Calculated properties

According to r2SCAN+rVV10, Imm2 Cu2GeTe3(010) on Pa-3 RuSe2(100) (remark: this method failed a lab check: work of separation) has a work of separation of 0.81 J/m².